Formula, Space group, Functional, Result
ScAsS, Pnma, r2SCAN, volumetric mass density 4.62 g/cm³; formation energy with respect to competing phases 55 meV/atom; atomization energy per atom 4.80 eV/atom; total density of states (TDOS) at E_F 0.01 per eV per atom
SnFe2CdO6, Pbcm, r²SCAN+U, volumetric mass density 6.14 g/cm³; formation energy with respect to competing phases 27 meV/atom
InMg2AgTe4, I-42m, r²SCAN+rVV10, volumetric mass density 4.83 g/cm³; formation energy with respect to competing phases 9 meV/atom; atomization energy per atom 3.09 eV/atom
Ag3KRb2P2, R-3m, r²SCAN+rVV10, volumetric mass density 4.50 g/cm³; formation energy with respect to competing phases 29 meV/atom; atomization energy per atom 2.76 eV/atom